Simulation summary

## La3Y2Ga3O12 [Ia-3d], at 300 kelvin
DFT-r2SCAN results
lattice thermal conductivity: 4.4 W/(m K)
isotopically pure lattice thermal conductivity: 4.8 W/(m K)
lattice thermal conductivity in 100 nm grains: 2.8 W/(m K)
lattice thermal diffusivity: 1.9 mm²/s
isochoric heat capacity: 2.35 MJ/(m³ K)
heat capacity weighted anharmonic linewidth percent of frequency: 1.8

## KNa2P [Fm-3m]
optPBE-vdW results
volume: 23.6 Å³ per atom

## amorphous Ge38Se40Te22
r2SCAN+rVV10 results
remark: a learned potential made the glass
density: 4.70 g/cm³

## La2NiIr3P4 [P-4m2]
DFT-r2SCAN results
site moments (Ni): 0.63 μB

## KLiTl2O2 [Cm]
EV93 results
mean electronic relative permittivity: 4.635
long-wavelength refractive index (mean over directions): 2.153

## Ca2In3Si2 [C2/m]
DFT-r2SCAN results
plasma frequency: 4.73 eV
rms Fermi velocity: 7.88 ×10⁵ m/s
resistivity times mean free path: 18.2 ×10⁻¹⁶ Ω m²
lowest plasma frequency: 3.88 eV
highest plasma frequency: 5.15 eV
resistivity times mean free path along best axis: 15.3 ×10⁻¹⁶ Ω m²

## Ag3AsS4 [Pmn21], electrons in the conduction band
r2SCAN with spin–orbit coupling results
remark: The undoped crystal's own electrons and holes change the coefficient by 10 μV/K or more up to 10¹⁸ per cm³ at 900 K, and the second set's often at heavier doping and lower temperature too. Those values hang on the gap, and on giving electrons and holes the same relaxation time. r2SCAN usually makes a gap too narrow. HSE06 gives these bands a gap of 1.56 eV
highest power factor over relaxation time (300 K): 1.6 ×10¹⁰ W/(m K² s)
highest power factor over relaxation time (600 K): 5.2 ×10¹⁰ W/(m K² s)
highest power factor over relaxation time (900 K): 9.6 ×10¹⁰ W/(m K² s)

## InGaAlSb3 [Imm2], Ga antisite on the In site (GaIn), in the growth environment that most promotes this defect
r2SCAN+rVV10 with HSE06 band edges results
formation energy with Fermi level at valence band top (charge 0): 0.01 eV
formation energy with Fermi level at valence band top (charge -1): 1.67 eV